At the r²SCAN level, LaNi₂Si₂ (I4/mmm, #139) shows an average DOS within approximately ±0.2 eV of the Fermi level of 0.736 states/eV per atom.

According to MACE-MPA-0 (machine-learned potential), CdSe (Fm3̄m, #225) (+0.75% strain applied along the [001] axis) has an E_strain of 0.297 meV per atom and a longitudinal stress in uniaxial tension (+) or compression (−) of 0.527 GPa.

According to r2SCAN+rVV10, C22H19NOSe (P1) has a number of electrons in occupied 2p states per N atom of 2.9, a N 2p-band center vs. VBM (occupied states) of -5.83 eV, a number of electrons in occupied 4p states per Se atom of 4.3 and a Se 4p-band center vs. VBM (occupied states) of -1.15 eV.

At the r²SCAN level, SmPd2Pb (Pmma) shows a bulk modulus B of 82 GPa.

According to r²SCAN, Zr₆CuO (P1̄, #2) has an elastic shear modulus of 54 GPa and a Young's modulus of 140 GPa.

At the PET-OMAD-S (machine-learned potential) level, Tl₃AsSeS₂ (Cm, #8) shows a formation energy per atom of -0.28 eV atom⁻¹.

At the r²SCAN level, CuAlGeS₄ (I4̄, #82) shows a bulk modulus B of 51 GPa.

At the PBEsol level, TaAu₅ (C2/m, #12) (external pressure of 9 GPa) shows an average DOS within approximately ±0.2 eV of the Fermi level of 0.437 states/eV per atom.